Computed values

SrMgGe(100) surface (No. 62), Sr-terminated, with Mg beneath, from the bulk band edges by HSE06 hybrid DFT -> surface electron affinity χ 1.53 eV
Zr₃O (No. 182), at 300 K by r2SCAN meta-GGA -> 3rd-order/2nd-order force ratio in percent for thermal displacements with classical statistics 14, four-phonon share of heat-carrying phonon scattering in per cent 3, Wigner coherence term as a percentage of total κ_L 1
ZnGa₂SnN₄ (No. 82) by HSE06 hybrid DFT -> valence-band N_v*K* at the HSE06 level 3.0, smallest principal hole effective mass (HSE06) 0.92 mₑ, largest eigenvalue of the HSE06 hole effective mass tensor 0.95 mₑ, minimum vertical separation between the two highest valence bands near the VBM (HSE06) 0.01 eV, assured hole Fermi surface complexity factor (HSE06) 3.0, assured HSE06 hole DOS effective mass 1.95 mₑ
CrRhAu (No. 129) by MACE-MPA-0 (machine-learned potential) (remark: not the ground state) -> lowest Γ-point phonon frequency excluding acoustic modes (imaginary reported as negative) 47.00 cm^-1
Y₄SiTe₃ (No. 65) by r2SCAN+rVV10 -> average interband contribution to Im(ε) in the 800–2500 nm range 6.2
BiNb₆Te₈ (No. 147) by r2SCAN meta-GGA -> V_zz(Bi) -28.6 ×10²¹ V/m², EFG asymmetry (Bi) 0.00, abs(C_Q) for Bi 292 MHz, highest-frequency Bi NQR line 48.6 MHz, V_zz(Nb) -2.83 ×10²¹ V/m², EFG asymmetry (Nb) 0.89
perovskite potassium zinc fluoride, p-type carriers by HSE06 + SOC -> Seebeck coefficient (1e+18 cm⁻³ doping, 300 K) 718 μV/K, Seebeck coefficient (1e+19 cm⁻³ doping, 300 K) 520 μV/K, Seebeck coefficient (1e+20 cm⁻³ doping, 300 K) 321 μV/K, Seebeck coefficient (1e+21 cm⁻³ doping, 300 K) 125 μV/K
CaIn2S4 (Imma) by r2SCAN meta-GGA -> shallow-donor binding energy in the hydrogenic effective-mass approximation 12.0 meV, donor Bohr radius 42.9 Å, static permittivity ε_s in the screened Coulomb potential of a point charge 14.0